First-principles data

We ran PET-OMAD-S (machine-learned potential) on antiperovskite CdCNi3 and found that its unit cell volume (5 atoms) is 55.16 Å³ and its volume per atom is 11.03 Å³.
We ran r2SCAN+rVV10 on ordered LaCo2BSi0.5Ge0.5 (space group Amm2, orthorhombic) and found that its unit cell volume is 298.0 Å³, its number of atoms in the cell is 20 and its volume per atom is 14.90 Å³.
When CaLa2ZrO6 (space group R3) is calculated with MACE-MPA-0+D3(BJ) (machine-learned potential), the unit cell volume (hexagonal axes) is 454.4 Å³ and the number of formula units Z is 3.
We ran r2SCAN on Ca3ZnAl3Sn2 (space group P-62m, hexagonal) and found that its unit cell volume is 209.0 Å³, its number of atoms in the cell is 9 and its volume per atom is 23.22 Å³.
When Cu2ScAlO4 (space group P2_1/m, monoclinic) is calculated with r2SCAN, the unit cell volume (48 atoms) is 541.4 Å³.
We ran r2SCAN on TiZn2Ge (space group P4/mmm, tetragonal) and found that its unit cell volume is 58.77 Å³ and its number of formula units Z is 1.
When Ruddlesden-Popper Sr3Cr2O7 (space group I4/mmm, tetragonal) is calculated with r2SCAN, the unit cell volume is 290.9 Å³ and the number of formula units Z is 2.
When Dy13Tl2 (space group P-1) is calculated with r2SCAN, the unit cell volume (Z = 1) is 459.3 Å³ and the volume per atom is 30.62 Å³.
When chalcopyrite cadmium tin diphosphide (space group I-42d, tetragonal) is calculated with r2SCAN+rVV10, the unit cell volume (Z = 4) is 403.5 Å³.
When ordered AgCl0.5I0.5 (space group Amm2, orthorhombic) is calculated with LDA, the unit cell volume is 181.1 Å³ and the number of atoms in the cell is 8.
We ran MACE-MPA-0 (machine-learned potential) on ordered Hf0.25Ti0.75O2 (space group I-42m, tetragonal) and found that its unit cell volume is 254.5 Å³ and its number of atoms in the cell is 24.
When Pb3BeN2O (space group P4/mmm, tetragonal) is calculated with HSE06, the unit cell volume is 118.6 Å³ and the number of atoms in the cell is 7.
We ran r2SCAN+rVV10 on AcGeSb (space group Cmcm, orthorhombic) and found that its unit cell volume is 352.1 Å³, its number of formula units Z is 4 and its volume per atom is 29.34 Å³.
We ran r2SCAN+rVV10 on CrNb3Se8 (space group P-3m1, trigonal) and found that its unit cell volume (12 atoms) is 265.6 Å³ and its volume per atom is 22.13 Å³.
When ilmenite-type ZnSnO3 (space group R-3) is calculated with PBE, the unit cell volume (hexagonal axes, Z = 6) is 354.8 Å³.
When PbVO3Cl (space group Pnma, orthorhombic) is calculated with r2SCAN+rVV10, the unit cell volume (Z = 4) is 373.2 Å³.
When TaVO5 (space group P4/nmm, tetragonal) is calculated with CHGNet 0.3.0 (machine-learned potential), the unit cell volume (Z = 2) is 192.9 Å³.
We ran rev-vdW-DF2 on ordered In0.5Ga0.5S0.125Se0.875 (space group Pm, monoclinic) and found that its unit cell volume (16 atoms) is 430.1 Å³.
When Mg4RhPd2Au (space group R-3m, rhombohedral) is calculated with r2SCAN, the unit cell volume (hexagonal axes) is 379.1 Å³, the number of atoms in the cell is 24 and the volume per atom is 15.80 Å³.
When CsRbSnS3 (space group C2/m) is calculated with r2SCAN+rVV10, the unit cell volume (Z = 4) is 811.4 Å³.
We ran r2SCAN on Cd4SSe2Te (space group R3m, rhombohedral) and found that its unit cell volume (hexagonal axes) is 564.4 Å³ and its number of formula units Z is 3.
We ran r2SCAN on BaAgGa6 (space group P4/mmm, tetragonal) and found that its unit cell volume (Z = 1) is 168.4 Å³.
We ran LDA on SiH (space group P-3m1, trigonal) and found that its unit cell volume (Z = 2) is 59.33 Å³.
When L12 titanium trialuminide (space group Pm-3m, cubic) is calculated with PBEsol, the unit cell volume (Z = 1) is 61.72 Å³.